Calculated properties

According to DFT (r2SCAN), TaSr2N3 [Cmcm] has a unit cell volume (24 atoms) of 387.6 Å³.
According to r²SCAN+rVV10, Rh4SrSb2 [P4_2/mnm] has a unit cell volume (Z = 2) of 262.5 Å³.
At the DFT-PBEsol level, V2Ti2SiGe3 [Fmm2] shows a unit cell volume of 465.4 Å³ and a number of formula units Z of 4.
At the EAM (force field) level, hcp Co [P63/mmc] shows a unit cell volume of 22.27 Å³ and a number of atoms in the cell of 2.
At the r²SCAN+D4 level, YBiCI2 [P3m1] shows a unit cell volume of 139.2 Å³, a number of formula units Z of 1 and a volume per atom of 27.85 Å³.
According to PET-OMat-S (machine-learned potential), InSc2N3 [C2/m] has a unit cell volume (24 atoms) of 288.9 Å³.
According to DFT (r2SCAN), Ti2Co2In [P4/mbm] has a unit cell volume of 144.5 Å³ and a number of formula units Z of 2.
At the PET-MAD-S 1.6 (machine-learned potential) level, cubic perovskite strontium stannate shows a unit cell volume (Z = 1) of 66.99 Å³.
At the DFT (r2SCAN) level, Ir8O [P-3m1] shows a unit cell volume (18 atoms) of 263.7 Å³ and a volume per atom of 14.65 Å³.
At the r²SCAN+rVV10 level, Na5IO6 [C2/m] shows a unit cell volume (24 atoms) of 288.5 Å³.
At the hybrid DFT (HSE06) level, Hf4Zr4Ir4Co3Ni [P-43m] (remark: not the ground state) shows a unit cell volume (16 atoms) of 274.5 Å³.
According to PET-OMat-S (machine-learned potential), VAg3S3Se [R3m] has a unit cell volume (hexagonal axes, 24 atoms) of 671.7 Å³.
According to DFT-PBEsol, Ta [Im-3m] has a unit cell volume of 35.36 Å³, a number of atoms in the cell of 2 and a volume per atom of 17.68 Å³.
At the DFT (r2SCAN) level, YTh [P4/mmm] shows a unit cell volume of 64.88 Å³, a number of atoms in the cell of 2 and a volume per atom of 32.44 Å³.
According to SevenNet-0 (machine-learned potential), Ba4SrCaN2Bi2 [Cmmm] has a unit cell volume of 655.5 Å³, a number of formula units Z of 2 and a volume per atom of 32.77 Å³.
According to DFT-PBEsol, WSn3N6 [Cmc2_1] has a unit cell volume of 510.5 Å³, a number of formula units Z of 4 and a volume per atom of 12.76 Å³.
At the r²SCAN+U level, FeRb3F5 [P4/mmm] shows a unit cell volume (9 atoms) of 168.4 Å³.
According to HISS+SOC, Al3RhCu2 [Cmmm] has a unit cell volume of 156.7 Å³, a number of formula units Z of 2 and a volume per atom of 13.06 Å³.
At the revPBE level, MgZnS2 [P3m1] shows a unit cell volume of 91.09 Å³ and a number of formula units Z of 1.
At the rVV10 level, C4F12O5Sb2 [C2/c] shows a unit cell volume of 1300 Å³ and a number of formula units Z of 4.
At the DFT (r2SCAN) level, CrNa2O3 [Fddd] shows a unit cell volume of 987.8 Å³ and a number of atoms in the cell of 96.
According to BLYP, Au3V [I4/mmm] (remark: not the ground state) has a unit cell volume of 148.9 Å³ and a number of formula units Z of 2.
At the PBEsol+U level, InNi2Ti2Sb [I-42d] shows a unit cell volume (Z = 4) of 393.9 Å³ and a volume per atom of 16.41 Å³.
At the DFT-PBEsol level, ordered Nb2Ge0.5Si0.5N [P-6m2] shows a unit cell volume of 109.1 Å³ and a number of atoms in the cell of 8.
At the PET-MAD-S 1.6 (machine-learned potential) level, ScRhCuAu [Pmmm] shows a unit cell volume (4 atoms) of 60.99 Å³.
At the revTPSS level, Ca2PdSi [P21/m] shows a unit cell volume of 193.9 Å³, a number of formula units Z of 2 and a volume per atom of 24.24 Å³.
At the PBE+D3(BJ) level, zinc-blende aluminum arsenide [F-43m] shows a unit cell volume (Z = 4) of 182.6 Å³ and a volume per atom of 22.82 Å³.
At the SevenNet-l3i5 (machine-learned potential) level, Cd2Hg2S3Te [Cm] shows a unit cell volume of 462.6 Å³, a number of formula units Z of 2 and a volume per atom of 28.91 Å³.
According to DFT-PBEsol, NiCoSi4 [Pmmn] has a unit cell volume (12 atoms) of 151.8 Å³ and a volume per atom of 12.65 Å³.
According to r²SCAN+rVV10, Ti2Ge [I4/mmm] has a unit cell volume (12 atoms) of 193.8 Å³.
According to DFT-PBE, FeGa3 [P42/mnm] has a unit cell volume (Z = 4) of 260.2 Å³ and a volume per atom of 16.26 Å³.
At the DFT (r2SCAN) level, NiCoSiP [Pmc2_1] shows a unit cell volume (Z = 2) of 92.40 Å³.